Computed values

crystal, symmetry, theory, remark, E_form [eV atom⁻¹], experiment
V2Ga, "Pnma, No. 62", r2SCAN, -, -0.26, -
wurtzite InN, "P6_3mc, No. 186", AM05, -, 0.07, "formation enthalpy = -4.8 kcal/mol, or -0.104 eV/atom (298 K)"
CsC2N2Br, R-3m, PBEsol, -, 0.09, -
Rb2HfO3, "Cmc2_1, No. 36", r2SCAN, -, -2.61, -
FeRh4CuAl2, P4/mmm, r2SCAN, -, -0.67, -
Mg5Fe3H20, "I-4, No. 82", PBEsol, -, -0.29, -
RbKSbF5, "Cmcm, No. 63", r2SCAN+rVV10, -, -2.87, -
TiRhGa, "P-62m, No. 189", r2SCAN, -, -0.81, -
Li2AlF6, "P-3m1, No. 164", PBEsol, -, -2.76, -
AuCoS2, "P6_3/mmc, No. 194", HSE06, -, -0.47, -
Rb2Hg7, "P-3m1, No. 164", r2SCAN, -, -0.25, -
Ag4CuIn, "P4/mmm, No. 123", r2SCAN, -, 0.05, -
Al2SSe2, "I4_1md, No. 109", PBEsol, -, -0.86, -
SrHg2In2, "I4/mmm, No. 139", r2SCAN, -, -0.42, -
ZrFePd2, "I4/mmm, No. 139", HSE06, -, -0.66, -
CsAgTeS3, "P2_1/c, No. 14", LDA, doubtful: it includes the strain energy of another functional's geometry, -0.48, -
MgVO2, R-3m, r2SCANh, -, -2.76, -
Ta6CrGa2, "P-62m, No. 189", r2SCAN, -, -0.11, -
Sr16MoSi7O32, "P1, No. 1", r2SCAN0, -, -3.23, -
Cu3Mn, "R-3m, No. 166", r2SCAN, not the ground state, 0.08, -
Sr3Sc2Au2O5Se2, I4/mmm, vdW-DF-C09, doubtful: it includes the strain energy of another functional's geometry, -2.59, -
SbNTe, "P2_1/c, No. 14", LDA, doubtful: it includes the strain energy of another functional's geometry, 0.10, -
TaNiSi4, "R-3m, No. 166", SCAN+rVV10, -, -0.18, -
Hf2SnPtTe8, "P3m1, No. 156", r2SCAN+rVV10, -, -0.63, -